{"formula": "TaB2(10-11) on an YF3(010) substrate", "xc": "r2SCAN+rVV10", "remark": "this method failed a lab check: work of separation", "work of separation [J/m²]": 0.620}
{"formula": "CuInS2(101) on a trigonal La2O3(0001) substrate", "xc": "r2SCAN+rVV10", "work of separation [J/m²]": 0.780, "shortest distance across [Å]": 2.04, "interface dipole [eV]": 1.42}
{"formula": "I-42d AgInSe2(110) on Fm-3m K2S(110)", "xc": "r2SCAN+rVV10", "work of separation [J/m²]": 0.672, "shortest distance across [Å]": 2.42, "interface dipole [eV]": 2.12}
{"formula": "P63/mmc Zr(0001) on R-3m PtCoO2(0001)", "xc": "r2SCAN+rVV10", "work of separation [J/m²]": 7.14, "shortest distance across [Å]": 2.50, "contact potential [eV]": -0.886}
{"formula": "YbIn(110) on a ZnGa2Se4(100) substrate", "xc": "r2SCAN+rVV10", "remark": "this method failed a lab check: work of separation", "work of separation [J/m²]": 1.07}
{"formula": "Cu2ZnSiTe4(110) on a rhombohedral MoS2(0001) substrate", "xc": "r2SCAN+rVV10", "work of separation [J/m²]": 0.30, "shortest distance across [Å]": 2.24, "interface dipole [eV]": 0.14}
{"formula": "Ta3AlC2(0001) on a RuGa2(001) substrate", "xc": "r2SCAN+rVV10", "remark": "this method failed a lab check: work of separation", "work of separation [J/m²]": 4.73}
{"formula": "AgInS2(101) on a CdGeAs2(101) substrate, coincidence cell 2", "xc": "r2SCAN+rVV10", "work of separation [J/m²]": 0.64, "shortest distance across [Å]": 2.56, "interface dipole [eV]": 1.04}
{"formula": "Co2FeAl(111) on a KSmS2(0001) substrate", "xc": "r2SCAN+rVV10", "remark": "this method failed a lab check: work of separation", "work of separation [J/m²]": 0.425}
{"formula": "Mg(0001) on a BeO(10-10) substrate, coincidence cell 3", "xc": "r2SCAN+rVV10", "remark": "this method failed a lab check: work of separation", "work of separation [J/m²]": 0.550}
{"formula": "CoGa(110) on a Mg(10-10) substrate, coincidence cell 4", "xc": "r2SCAN+rVV10", "work of separation [J/m²]": 2.10, "shortest distance across [Å]": 2.47, "contact potential [eV]": 1.35}
{"formula": "Gd2BiO2(001) on a ZrMo2O8(001) substrate", "xc": "r2SCAN+rVV10", "remark": "this method failed a lab check: work of separation", "work of separation [J/m²]": 2.90}
{"formula": "TiC(100) on a BaSnO3(110) substrate, coincidence cell 3", "xc": "r2SCAN+rVV10", "remark": "this method failed a lab check: work of separation", "work of separation [J/m²]": 1.15}
{"formula": "I4/mmm Pt2Si(101) on Fm-3m ThO2(111)", "xc": "r2SCAN+rVV10", "remark": "this method failed a lab check: work of separation", "work of separation [J/m²]": 1.20}
{"formula": "hexagonal Co(10-11) on a MgWO4(010) substrate", "xc": "r2SCAN+rVV10", "remark": "this method failed a lab check: work of separation", "work of separation [J/m²]": 1.03}
{"formula": "LiF(100) on a MgSe(100) substrate", "xc": "r2SCAN+rVV10", "work of separation [J/m²]": 0.403, "shortest distance across [Å]": 2.22, "interface dipole [eV]": -1.85}
{"formula": "SrMg(110) on a ZrCoBi(110) substrate", "xc": "r2SCAN+rVV10", "remark": "this method failed a lab check: work of separation", "work of separation [J/m²]": 1.83}
{"formula": "ZnWO4(010) (wolframite structure)–Bi(0001) interface", "xc": "r2SCAN+rVV10", "remark": "this method failed a lab check: a work of adhesion's change between two substrates", "work of separation [J/m²]": 0.33, "work of adhesion (at most twice the metal's surface energy) [J/m²]": 0.33, "contact angle [degrees]": 87}
{"formula": "I4/mmm MoSi2(001) on P212121 GeF2(011)", "xc": "r2SCAN+rVV10", "remark": "this method failed a lab check: work of separation", "work of separation [J/m²]": 1.24}
{"formula": "LiCl(100) on a RbNdO2(10-14) substrate", "xc": "r2SCAN+rVV10", "work of separation [J/m²]": 0.48, "shortest distance across [Å]": 1.83, "interface dipole [eV]": 1.31}
{"formula": "CuPd(110) on CaMoO4(112) (scheelite structure)", "xc": "r2SCAN+rVV10", "remark": "this method failed a lab check: a work of adhesion's change between two substrates", "work of separation [J/m²]": 0.79, "work of adhesion (at most twice the metal's surface energy) [J/m²]": 0.79, "contact angle [degrees]": 127}
{"formula": "I4/mcm CuAl2(101) on I4/mmm In(101)", "xc": "r2SCAN+rVV10", "work of separation [J/m²]": 1.40, "shortest distance across [Å]": 2.69, "contact potential [eV]": 0.687}
{"formula": "Sn(100) on a BaAg2(011) substrate, coincidence cell 2", "xc": "r2SCAN+rVV10", "work of separation [J/m²]": 1.13, "shortest distance across [Å]": 2.90, "contact potential [eV]": 1.78}
{"formula": "Ni3Si(100) on a HfTe5(010) substrate", "xc": "r2SCAN+rVV10", "work of separation [J/m²]": 1.73, "shortest distance across [Å]": 2.35, "contact potential [eV]": 0.48}